Calculated properties

According to r2SCAN, ScMgZr2N in P4/mmm has a σ_abs/V for a small spherical nanoparticle in water at λ = 400–700 nm of 16 μm²/μm³ and a σ_abs/V for a small spherical nanoparticle in water at λ = 700–1350 nm of 5.6 μm²/μm³.

According to r2SCAN, Zr3Nb2Sn3 in P63/mcm has a σ_abs/V for a small spherical nanoparticle in water at λ = 400–700 nm of 14 μm²/μm³ and a σ_abs/V for a small spherical nanoparticle in water at λ = 700–1350 nm of 4.2 μm²/μm³.

According to r2SCAN, Y5Pd4In in P4/mmm has a σ_abs/V for a small spherical nanoparticle in water at λ = 400–700 nm of 26 μm²/μm³ and a σ_abs/V for a small spherical nanoparticle in water at λ = 700–1350 nm of 8.0 μm²/μm³.

According to r2SCAN, Ba2Au3Sn in Pmm2 has a σ_abs/V for a small spherical nanoparticle in water at λ = 400–700 nm of 25 μm²/μm³ and a σ_abs/V for a small spherical nanoparticle in water at λ = 700–1350 nm of 10 μm²/μm³.

According to r2SCAN, Nb2VCo3 in P63/mmc has a σ_abs/V for a small spherical nanoparticle in water at λ = 400–700 nm of 9.2 μm²/μm³ and a σ_abs/V for a small spherical nanoparticle in water at λ = 700–1350 nm of 3.2 μm²/μm³.

At the r2SCAN level, La3CoAg2 in Cmmm shows a σ_abs/V for a small spherical nanoparticle in water at λ = 400–700 nm of 19 μm²/μm³ and a σ_abs/V for a small spherical nanoparticle in water at λ = 700–1350 nm of 5.0 μm²/μm³.

According to r2SCAN, La3Cu4P4O2 in I4/mmm has a σ_abs/V for a small spherical nanoparticle in water at λ = 400–700 nm of 9.2 μm²/μm³ and a σ_abs/V for a small spherical nanoparticle in water at λ = 700–1350 nm of 6.0 μm²/μm³.

At the r2SCAN level, Ga7Sn6 in R-3m shows a σ_abs/V for a small spherical nanoparticle in water at λ = 400–700 nm of 3.7 μm²/μm³ and a σ_abs/V for a small spherical nanoparticle in water at λ = 700–1350 nm of 0.95 μm²/μm³.